r2SCAN meta-GGA gives triclinic As7O20P (space group P1) a volume of the conventional unit cell (28 atoms) of 313.0 Å³ and a volume per atom of 11.18 Å³.
r²SCAN+rVV10 predicts that monoclinic cesium nitrite (space group Cm) has a unit cell volume of 178.7 Å³, a number of formula units Z of 2 and a volume per atom of 22.34 Å³.
DFT (PBEsol) gives cubic perovskite BaNbO3 (space group Pm-3m) a conventional cell volume of 67.55 Å³ and a number of formula units Z of 1.
r2SCAN meta-GGA predicts that cubic Lu2PdPt (space group Fm-3m) has a unit cell volume (16 atoms) of 318.3 Å³ and a volume per atom of 19.90 Å³.
DFT (PBE) gives rhombohedral B6Ti2Zr (space group R-3m) a cell volume (hexagonal axes, 27 atoms) of 248.2 Å³.
DFT (PBEsol) gives SiO2 (space group Cc) a unit cell volume (Z = 8) of 372.2 Å³ and a volume per atom of 15.51 Å³.
revTPSS gives tetragonal IrTa2 (space group I4/mmm) a conventional cell volume of 99.31 Å³, a number of formula units Z of 2 and a volume per atom of 16.55 Å³.
r2SCAN meta-GGA gives CrRuAs (space group Pnma) a unit cell volume of 178.1 Å³ and a number of formula units Z of 4.
DFT (PBEsol) predicts that orthorhombic chromium monoboride (space group Pnma) has a unit cell volume of 65.37 Å³ and a number of atoms in the cell of 8.
DFT (PBEsol) predicts that tetragonal MnNaSb2 (space group P4/nmm) has a cell volume (Z = 2) of 197.4 Å³.
mBEEF predicts that rhombohedral AsAuKLi (space group R3m) has a unit-cell volume (hexagonal axes) of 299.7 Å³, a number of atoms in the cell of 12 and a volume per atom of 24.98 Å³.
PET-MAD-S 1.6 (machine-learned potential) predicts that monoclinic GaO3Y (space group C2/m) has a cell volume of 270.1 Å³ and a number of atoms in the cell of 20.
optPBE-vdW gives ceria (CeO2) a unit cell volume of 164.9 Å³ and a number of atoms in the cell of 12.
optB88-vdW predicts that Heusler LiPd2Ge (space group Fm-3m) has a volume of the conventional unit cell (Z = 4) of 229.8 Å³.
SevenNet-0+D3(BJ) (machine-learned potential) gives NaLiMn2O4 (space group P2) a unit cell volume of 82.60 Å³ and a number of formula units Z of 1.
PET-OMAD-S (machine-learned potential) predicts that CuInS2 (space group Pmn21) has a conventional cell volume (Z = 2) of 166.8 Å³.